| compound | symmetry | functional | result |
|---|---|---|---|
| K₂TiBr₄Cl₂ | No. 139 | r²SCAN | conventional cell volume 536.4 Å³; number of atoms in the cell 18; volume per atom 29.80 Å³ |
| CuAu-ordered CuAlSe2 | P-4m2 | DFT-LDA | cell volume V 82.77 Å³; number of formula units Z 1; volume per atom 20.69 Å³ |
| Pt₃Te₅Se | No. 157 | r2SCAN+rVV10 | unit cell volume (9 atoms) 218.3 Å³ |
| ordered Cd₀.₅Hg₀.₅Se | No. 160 | DFT-LDA | volume of the conventional unit cell (hexagonal axes, 24 atoms) 666.2 Å³; volume per atom 27.76 Å³ |